Computed values

When intermetallic VNi9In2 (P4/mmm) is calculated with r2SCAN, the mean Bader basin volume (V) is 9.1 Å³, the mean Bader basin volume (Ni) is 11.9 Å³ and the mean Bader basin volume (In) is 14.0 Å³.
We ran r²SCAN+rVV10 on KNaSc2Cl8 (P2/m) and found that its mean Bader basin volume (K) is 19.6 Å³, its mean Bader basin volume (Na) is 9.7 Å³, its mean Bader basin volume (Sc) is 9.8 Å³ and its mean Bader basin volume (Cl) is 32.9 Å³.
When RhRuF6 (P312) is calculated with r2SCAN, the mean Bader basin volume (Rh) is 12.0 Å³, the mean Bader basin volume (Ru) is 11.7 Å³ and the mean Bader basin volume (F) is 11.5 Å³.
We ran r2SCAN on the rhodium tantalum sulfide Rh2Ta9S6 (P-62m) and found that its mean Bader basin volume (Rh) is 19.4 Å³, its mean Bader basin volume (Ta) is 14.7 Å³ and its mean Bader basin volume (S) is 22.3 Å³.
When Sr6Cr9O2S22 (R-3) is calculated with r2SCAN, the mean Bader basin volume (Sr) is 18.9 Å³, the mean Bader basin volume (Cr) is 9.2 Å³, the mean Bader basin volume (O) is 16.2 Å³ and the mean Bader basin volume (S) is 26.2 Å³.
We ran r²SCAN+rVV10 on AsI (C2/m) and found that its mean Bader basin volume (As) is 23.6 Å³ and its mean Bader basin volume (I) is 41.4 Å³.
We ran r²SCAN+rVV10 on the copper gallium zirconium telluride CuGaZrTe3 (P2_1/m) and found that its mean Bader basin volume (Cu) is 14.7 Å³, its mean Bader basin volume (Ga) is 21.8 Å³, its mean Bader basin volume (Zr) is 15.1 Å³ and its mean Bader basin volume (Te) is 35.9 Å³.
When intermetallic Pd6Ag5Sn (P2/m) is calculated with r2SCAN, the mean Bader basin volume (Pd) is 16.7 Å³, the mean Bader basin volume (Ag) is 15.8 Å³ and the mean Bader basin volume (Sn) is 15.6 Å³.
When intermetallic MnCu5Zn8 (C2) is calculated with r2SCAN, the mean Bader basin volume (Mn) is 13.3 Å³, the mean Bader basin volume (Cu) is 13.3 Å³ and the mean Bader basin volume (Zn) is 13.6 Å³.
When intermetallic LaPd2Bi (P6_3/mmc) is calculated with r2SCAN, the mean Bader basin volume (La) is 21.6 Å³, the mean Bader basin volume (Pd) is 21.4 Å³ and the mean Bader basin volume (Bi) is 27.6 Å³.
We ran r2SCAN on intermetallic MnCoPdGa (F-43m) and found that its mean Bader basin volume (Mn) is 10.7 Å³, its mean Bader basin volume (Co) is 12.7 Å³, its mean Bader basin volume (Pd) is 17.2 Å³ and its mean Bader basin volume (Ga) is 12.4 Å³.
We ran r²SCAN+rVV10 on HgInSeI (P3m1) and found that its mean Bader basin volume (Hg) is 30.9 Å³, its mean Bader basin volume (In) is 23.0 Å³, its mean Bader basin volume (Se) is 35.4 Å³ and its mean Bader basin volume (I) is 41.0 Å³.
When intermetallic La2Pd2Ga (Immm) is calculated with r2SCAN, the mean Bader basin volume (La) is 22.9 Å³, the mean Bader basin volume (Pd) is 23.0 Å³ and the mean Bader basin volume (Ga) is 22.8 Å³.
We ran r2SCAN on the ytterbium palladium germanide Yb2PdGe6 (Amm2) and found that its mean Bader basin volume (Yb) is 16.1 Å³, its mean Bader basin volume (Pd) is 20.1 Å³ and its mean Bader basin volume (Ge) is 21.4 Å³.
When KCmNb6Cl18 (R3) is calculated with r²SCAN+rVV10, the mean Bader basin volume (K) is 22.3 Å³, the mean Bader basin volume (Cm) is 19.2 Å³, the mean Bader basin volume (Nb) is 13.7 Å³ and the mean Bader basin volume (Cl) is 27.3 Å³.
When intermetallic Cr4MnGa (C2/m) is calculated with r2SCAN, the mean Bader basin volume (Cr) is 13.1 Å³, the mean Bader basin volume (Mn) is 13.2 Å³ and the mean Bader basin volume (Ga) is 15.7 Å³.
We ran r²SCAN+rVV10 on the tantalum vanadium selenide Ta2VSe6 (C2/m) and found that its mean Bader basin volume (Ta) is 13.2 Å³, its mean Bader basin volume (V) is 10.6 Å³ and its mean Bader basin volume (Se) is 28.2 Å³.
When intermetallic YNi4Pt (F-43m) is calculated with r2SCAN, the mean Bader basin volume (Y) is 12.7 Å³, the mean Bader basin volume (Ni) is 12.1 Å³ and the mean Bader basin volume (Pt) is 20.3 Å³.
When the yttrium cobalt phosphide YCo5P3 (Cmcm) is calculated with r2SCAN, the mean Bader basin volume (Y) is 14.7 Å³, the mean Bader basin volume (Co) is 10.8 Å³ and the mean Bader basin volume (P) is 14.8 Å³.
When PbCl2-type BaI2 is calculated with r²SCAN+rVV10, the mean Bader basin volume (Ba) is 28.8 Å³ and the mean Bader basin volume (I) is 48.2 Å³.
We ran r²SCAN+U on Li3TiF6 (C2/c) and found that its mean Bader basin volume (Li) is 3.0 Å³, its mean Bader basin volume (Ti) is 8.0 Å³ and its mean Bader basin volume (F) is 14.5 Å³.
When the strontium neptunium oxide Sr5Np5O19 (P1) is calculated with r²SCAN+U, the mean Bader basin volume (Sr) is 16.3 Å³, the mean Bader basin volume (Np) is 14.4 Å³ and the mean Bader basin volume (O) is 14.1 Å³.
When C8H21NO3Se (P-1) is calculated with r²SCAN+rVV10, the mean Bader basin volume (C) is 8.8 Å³, the mean Bader basin volume (H) is 5.6 Å³, the mean Bader basin volume (O) is 17.3 Å³, the mean Bader basin volume (N) is 7.2 Å³ and the mean Bader basin volume (Se) is 17.7 Å³.
We ran r2SCAN on CoPtGe (P21/m) and found that its mean Bader basin volume (Co) is 10.6 Å³, its mean Bader basin volume (Pt) is 18.3 Å³ and its mean Bader basin volume (Ge) is 12.6 Å³.